Simulation summary

With r2SCAN, we obtain for ZnBeSe2 in Cm an electron density of states mass of 0.22 m_e, an effective density of conduction states at 300 K of 2.7e+18 per cm³, a distance to the next conduction band of 0.38 eV, a hole mass of 0.50 m_e, a hole density of states mass of 0.84 m_e and an effective density of valence states at 300 K of 1.9e+19 per cm³.

Calculations on monoclinic LiK2Te2 in C2/m with r2SCAN+rVV10 yield an electron density of states mass of 1.3 m_e, an effective density of conduction states at 300 K of 3.8e+19 per cm³, a distance to the next conduction band of 1.09 eV, a hole mass of 1.3 m_e, a hole density of states mass of 1.9 m_e and an effective density of valence states at 300 K of 6.8e+19 per cm³.

Calculations on hexagonal SbTeCl in P6_3mc with r2SCAN+rVV10 yield an electron density of states mass of 0.24 m_e, an effective density of conduction states at 300 K of 2.9e+18 per cm³, a distance to the next conduction band of 0.26 eV, a hole mass of 0.70 m_e, a hole density of states mass of 0.96 m_e and an effective density of valence states at 300 K of 2.3e+19 per cm³.

Calculations on monoclinic Na3P3O6N3H3·H2O in C2 with r2SCAN yield an electron density of states mass of 0.53 m_e, an effective density of conduction states at 300 K of 9.6e+18 per cm³, a distance to the next conduction band of 1.38 eV, a hole mass of 22 m_e, a hole density of states mass of 14 m_e and an effective density of valence states at 300 K of 1.3e+21 per cm³.